Simulation summary

Q: What does DFT (PBEsol) give for D03 Fe3Ge?
A: The conventional cell volume (Z = 4) is 179.0 Å³.

Q: What does r²SCAN+rVV10 give for potassium copper silicide (KCu4Si2) [R-3m]?
A: The unit cell volume (hexagonal axes, Z = 3) is 358.5 Å³.